Calculated properties

Calculations on V2Ru5As (Pbam, orthorhombic) with r2SCAN yield an electron occupation of the 3d subshell per vanadium atom of 3.7, an occupied V 3d band center relative to the Fermi level of -2.62 eV, an electron occupation of the 4d subshell per ruthenium atom of 7.3, an occupied Ru 4d band center relative to the Fermi level of -3.03 eV, an electron occupation of the 4s subshell per arsenic atom of 1.5 and an occupied As 4s band center relative to the Fermi level of -12.98 eV.
Calculations on Y(NH3)5(BH4)3 (P63) with r2SCAN+rVV10 yield an electron occupation of the 2p subshell per nitrogen atom of 4.3, an occupied N 2p band center relative to the valence band maximum of -4.30 eV, an electron occupation of the 1s subshell per hydrogen atom of 0.7, an occupied H 1s band center relative to the valence band maximum of -3.46 eV, an electron occupation of the 4d subshell per yttrium atom of 1.2 and an occupied Y 4d band center relative to the valence band maximum of -2.05 eV.
Calculations on Na2ScNpS4 (P2/m) with r2SCAN yield an electron occupation of the 3d subshell per scandium atom of 1.5, an electron occupation of the 6d subshell per neptunium atom of 2.0, an electron occupation of the 5f subshell per neptunium atom of 4.2, an occupied Np 5f band center relative to the valence band maximum of -0.84 eV, an electron occupation of the 3p subshell per sulfur atom of 4.8 and an occupied S 3p band center relative to the valence band maximum of -3.67 eV.
With r2SCAN, we obtain for ScGaTeO6 (P-31c, trigonal) an electron occupation of the 5s subshell per tellurium atom of 0.7, an occupied Te 5s band center relative to the valence band maximum of -9.05 eV, an electron occupation of the 5p subshell per tellurium atom of 1.2, an occupied Te 5p band center relative to the valence band maximum of -5.09 eV, an electron occupation of the 2p subshell per oxygen atom of 5.0 and an occupied O 2p band center relative to the valence band maximum of -2.25 eV.